Crystal	Symmetry	System	Method	Result	expt.
ordered GaAs₀.₂₅Sb₀.₇₅	#156	on the lattice of In4AsSb3	r2SCAN	lowest optical phonon at the zone centre (negative if imaginary) 39.98 cm⁻¹	-
BaCaOS	#186	-	SevenNet-0 (machine-learned potential)	lowest optical phonon at the zone centre (negative if imaginary) 46.34 cm⁻¹	-
CaAsN	#11	-	rev-vdW-DF2	lowest optical phonon at the zone centre (negative if imaginary) 83.68 cm⁻¹	-
MgZn₄Al₂	#12	-	PET-OMAD-S (machine-learned potential)	lowest optical phonon at the zone centre (negative if imaginary) 78.29 cm⁻¹	-
CuHSe	#40	-	PBEsol	lowest optical phonon at the zone centre (negative if imaginary) 69.80 cm⁻¹; onset of strong absorption (10 per μm) 1.666 eV; reflectance at 589 nm 35.32 %; refractive index at 589 nm 3.507; extinction coefficient at 589 nm 1.173; refractive index at 193 nm 2.603	-
GdVO₄	#125	-	HISS	lowest optical phonon at the zone centre (negative if imaginary) 108.5 cm⁻¹	-
Mo₂N	#162	on the lattice of V2N	r2SCAN	lowest optical phonon at the zone centre (negative if imaginary) 145.6 cm⁻¹	-
Mo₃Co	#65	-	PBEsol	lowest optical phonon at the zone centre (negative if imaginary) 59.17 cm⁻¹; electron-phonon coupling constant λ 0.421; electrons' mean free path at 300 K 7.661 nm	-
antimonselite (Sb₂Se₃)	-	+1% uniaxial strain along [001]	r2SCAN+D3(BJ)	lowest optical phonon at the zone centre (negative if imaginary) 18.00 cm⁻¹	-
BaLaNO	#160	+0.5% biaxial strain in the (10-10) plane	PBEsol	lowest optical phonon at the zone centre (negative if imaginary) 52.68 cm⁻¹	-
BaLaNi2Ru2Ge4	C222	-	r2SCAN	lowest optical phonon at the zone centre (negative if imaginary) 72.67 cm⁻¹	-
CrMo₃Ru₂	#166	-1.2% biaxial strain in the (11-20) plane	r2SCAN	lowest optical phonon at the zone centre (negative if imaginary) 81.11 cm⁻¹	-
BaNa2Y	P4/mmm	-	PBEsol	lowest optical phonon at the zone centre (negative if imaginary) 34.53 cm⁻¹	-
Rb2LuAgCl6	Fm-3m	-	HSE06	lowest optical phonon at the zone centre (negative if imaginary) -47.68 cm⁻¹	-
hafnon (HfSiO₄)	-	+2% biaxial strain in the (110) plane, other dimensions held	r2SCAN	lowest optical phonon at the zone centre (negative if imaginary) 135.8 cm⁻¹	-
AlBNP	#25	-3% biaxial strain in the (010) plane	r2SCAN	lowest optical phonon at the zone centre (negative if imaginary) 282.7 cm⁻¹	-
TeSbI	#156	-	rVV10	lowest optical phonon at the zone centre (negative if imaginary) 61.83 cm⁻¹; mean lattice thermal conductivity at 300 K 2.019 W/(m K); lattice thermal conductivity across the c axis at 300 K 2.566 W/(m K); mean lattice thermal conductivity at 300 K with a single isotope of each element 2.028 W/(m K)	-
NiZn8	I4/mmm	-	PBEsol	lowest optical phonon at the zone centre (negative if imaginary) 102.5 cm⁻¹	-
MoAu3Zn2	P4/mmm	-	PET-OMat-S (machine-learned potential)	lowest optical phonon at the zone centre (negative if imaginary) 39.79 cm⁻¹	-
CsSrH₂F	#123	-	r2SCAN+D3(BJ)-ATM	lowest optical phonon at the zone centre (negative if imaginary) 47.28 cm⁻¹; mean electronic relative permittivity 2.760; long-wavelength refractive index (mean over directions) 1.661; birefringence (extraordinary less ordinary index) -0.011	-
cubic diamond (C)	-	+3.38% shear strain between [001] and [110]	GFN1-xTB (tight binding)	lowest optical phonon at the zone centre (negative if imaginary) 1286 cm⁻¹	-
CoCu₂Sn₂	#187	-	HSE12s	lowest optical phonon at the zone centre (negative if imaginary) 104.0 cm⁻¹	-
CrFeCoGa	#216	on the lattice of CrFeCoSi	PET-OMat-S (machine-learned potential)	lowest optical phonon at the zone centre (negative if imaginary) 202.9 cm⁻¹	-
MgCu₃In₂	#164	-	MACE-MPA-0 (machine-learned potential)	lowest optical phonon at the zone centre (negative if imaginary) 42.52 cm⁻¹	-
Cd₄SnSe₂Te₃	#160	-	PET-OMAD-S (machine-learned potential)	lowest optical phonon at the zone centre (negative if imaginary) 31.57 cm⁻¹	-
AgAlS₂	#33	at 2 GPa	r2SCAN+D4	lowest optical phonon at the zone centre (negative if imaginary) 34.27 cm⁻¹; mean electronic relative permittivity 5.311; long-wavelength refractive index (mean over directions) 2.305	AgAlS2 (chalcopyrite, I-42d) at ambient pressure: refractive index = 2.3
AsSeCl	#12	-	LDA	lowest optical phonon at the zone centre (negative if imaginary) 68.78 cm⁻¹	-
TaCo4Al3	P4/mmm	-	MACE-MPA-0 (machine-learned potential)	lowest optical phonon at the zone centre (negative if imaginary) 78.20 cm⁻¹	-
ZrAl3-type Pd₃In	-	-1% biaxial strain in the (100) plane	r2SCAN	lowest optical phonon at the zone centre (negative if imaginary) 99.51 cm⁻¹	-
Ca₂RuIrGaSi	#25	+4.5% shear strain between [010] and [100]	PBEsol	lowest optical phonon at the zone centre (negative if imaginary) 122.8 cm⁻¹	-
Ge3Si6C	Cm	+1.5% uniaxial strain along [001]	r2SCAN	lowest optical phonon at the zone centre (negative if imaginary) 104.8 cm⁻¹	-
ZrNiCu	#107	on the lattice of TiNiCu	r2SCAN	lowest optical phonon at the zone centre (negative if imaginary) 225.8 cm⁻¹	-